Formula & Space group & Method & Result \\
\hline
TiSiTe$_{3}$ & R$\bar{3}$ & r2SCAN+rVV10 & energy offset ΔE to the next same-spin valence band 0.01 eV \\
Na4IrO5 & I4 & r2SCAN meta-GGA & energy offset ΔE to the next same-spin valence band 0.03 eV \\
RbCdMnCl$_{5}$ (rubidium cadmium manganese chloride) & C2/c & r2SCAN+U+rVV10 & energy offset ΔE to the next same-spin valence band 0.03 eV \\
Ba$_{2}$PbIrO$_{6}$ (barium lead iridium oxide) & C2/m & r2SCAN meta-GGA & energy offset ΔE to the next same-spin valence band 0.01 eV \\
Zn$_{2}$MnSbO$_{6}$ & P1 & r2SCAN+U & energy offset ΔE to the next same-spin valence band 0.35 eV \\
NaSr3RuO6 & R-3c & r2SCAN meta-GGA & energy offset ΔE to the next same-spin valence band 0.00 eV \\
CuHgMn2O6 & C2/m & r2SCAN+U & energy offset ΔE to the next same-spin valence band 0.60 eV \\
AcCrO$_{4}$ (actinium chromium oxide) & I4$_{1}$/amd & r2SCAN+U & energy offset ΔE to the next same-spin valence band 2.18 eV \\
Ag$_{2}$PbGaF$_{8}$ (silver lead gallium fluoride) & P2/m & r2SCAN meta-GGA & energy offset ΔE to the next same-spin valence band 0.23 eV \\
LiCeF4 & I41/a & r2SCAN+U & energy offset ΔE to the next same-spin valence band 0.00 eV \\
Cs$_{2}$CuCmCl$_{6}$ & Fm$\bar{3}$m & r2SCAN+rVV10 & energy offset ΔE to the next same-spin valence band 0.00 eV \\
InSnVBr$_{6}$ (indium tin vanadium bromide) & P312 & r2SCAN+U+rVV10 & energy offset ΔE to the next same-spin valence band 0.46 eV \\
MgCd$_{2}$NpO$_{6}$ (magnesium cadmium neptunium oxide) & P2$_{1}$/c & r2SCAN meta-GGA & energy offset ΔE to the next same-spin valence band 0.00 eV; energy distance to the opposite-spin VBM 0.30 eV \\
K$_{2}$MnGeTe$_{4}$ & I$\bar{4}$2m & r2SCAN+rVV10 & energy offset ΔE to the next same-spin valence band 0.01 eV \\
NiSeS & P2$_{1}$3 & r2SCAN meta-GGA & energy offset ΔE to the next same-spin valence band 0.03 eV \\
KLiMnO2 & C2/m & r2SCAN+U & energy offset ΔE to the next same-spin valence band 0.00 eV \\
VSb(PO$_{4}$)$_{2}$ & P2$_{1}$/m & r2SCAN+U & energy offset ΔE to the next same-spin valence band 0.22 eV \\
Ni$_{3}$PaO$_{6}$ (nickel protactinium oxide) & R3 & r2SCAN+U & energy offset ΔE to the next same-spin valence band 0.29 eV \\
CeCr(AsO4)2 & P-3 & r2SCAN+U & energy offset ΔE to the next same-spin valence band 0.76 eV; energy distance to the opposite-spin VBM 1.58 eV \\
Fr$_{3}$CuF$_{6}$ (francium copper fluoride) & P$\bar{1}$ & r2SCAN meta-GGA & energy offset ΔE to the next same-spin valence band 0.00 eV \\
RbCaUCl6 & P-31c & r2SCAN+U & energy offset ΔE to the next same-spin valence band 0.00 eV \\
Tl$_{3}$U$_{2}$PuTe$_{6}$ (thallium uranium plutonium telluride) & C2/m & r2SCAN+rVV10 & energy offset ΔE to the next same-spin valence band 0.06 eV \\
EuBiV2O8 & I-4m2 & r2SCAN meta-GGA & energy offset ΔE to the next same-spin valence band 0.12 eV \\
ilmenite NiTiO3 & R-3 & r2SCAN+U & energy offset ΔE to the next same-spin valence band 0.07 eV \\
CuCo5O8 & R-3m & r2SCAN+U & energy offset ΔE to the next same-spin valence band 0.00 eV \\
6H-perovskite Ba$_{3}$LuRu$_{2}$O$_{9}$ & - & r2SCAN meta-GGA & energy offset ΔE to the next same-spin valence band 0.11 eV \\
Ca$_{2}$Y$_{3}$NpN$_{6}$ (calcium yttrium neptunium nitride) & C2/m & r2SCAN meta-GGA & energy offset ΔE to the next same-spin valence band 0.36 eV \\
Rb$_{3}$Pd$_{2}$Br$_{7}$ (rubidium palladium bromide) & I4/mmm & r2SCAN+rVV10 & energy offset ΔE to the next same-spin valence band 0.00 eV \\
Fr$_{2}$MnTiS$_{4}$ (francium manganese titanium sulfide) & Fddd & r2SCAN+rVV10 & energy offset ΔE to the next same-spin valence band 0.08 eV \\
MgCoAs$_{2}$O$_{7}$ & P2$_{1}$/c & r2SCAN+U & energy offset ΔE to the next same-spin valence band 0.00 eV \\
Mn2GeSe4 & Pnma & r2SCAN meta-GGA & energy offset ΔE to the next same-spin valence band 0.23 eV \\
PbRhTeO$_{6}$ & P$\bar{3}$1c & r2SCAN meta-GGA & energy offset ΔE to the next same-spin valence band 0.09 eV \\